First-principles data

We ran r2SCAN on CdSb2 (P-3m1) and found that its volume of the unit cell is 84.62 Å³ and its number of atoms in the cell is 3.
When LiNaTe (No. 194) is calculated with PBE, the conventional cell volume is 151.0 Å³, the number of formula units Z is 2 and the volume per atom is 25.17 Å³.
When AlOCl (aluminum oxychloride) (No. 59) is calculated with r2SCAN, the unit cell volume is 92.16 Å³ and the number of atoms in the cell is 6.
When SnAlAu5Ag (No. 160) is calculated with PET-OMat-S (machine-learned potential), the volume of the conventional unit cell (hexagonal axes) is 446.6 Å³, the number of atoms in the cell is 24 and the volume per atom is 18.61 Å³.
We ran PBEsol on Mg5Sr (No. 191) and found that its conventional cell volume (6 atoms) is 164.0 Å³.
When PtNi3 (No. 225) is calculated with revPBE, the unit cell volume is 200.8 Å³ and the number of formula units Z is 4.
When CaSi2 (calcium disilicide) (No. 186) is calculated with r2SCAN, the volume of the unit cell (6 atoms) is 131.8 Å³.
We ran PBEsol on GaIn5AsPSb4 (No. 8) and found that its cell volume V is 739.3 Å³ and its number of formula units Z is 2.
When Sn2Ga2S5 (No. 33) is calculated with revPBE, the unit cell volume (Z = 4) is 953.6 Å³.
When AlLiK4O4 (No. 61) is calculated with r2SCAN, the unit cell volume is 1308 Å³ and the number of atoms in the cell is 80.
We ran r²SCAN+rVV10 on ZrZnTe3 (No. 6) and found that its cell volume is 2418 Å³, its number of formula units Z is 16 and its volume per atom is 30.23 Å³.
We ran r2SCAN on Cs2V2Br5Cl (Amm2) (remark: not the ground state) and found that its conventional cell volume is 640.7 Å³ and its number of atoms in the cell is 20.